Computed values

Ti2CN [P4/mmm, No. 123]
functional: DFT-LDA
cell volume per atom: 9.4 Å^3/atom

CaTl3 [Pm-3m, No. 221]
functional: isotropic Eliashberg theory in PBEsol
isotropic Eliashberg Tc: 1.9 K
measured: superconducting temperature 2 K

AlBAs2 [R3m, No. 160]
functional: GGA-PBEsol
remark: doubtful
c-axis κ_lat at 300 K: 47.36 W/(m K)

ordered Hg0.5Cd0.5I2 [P-4m2, No. 115]
functional: HSE
calculated band-gap energy: 2.40 eV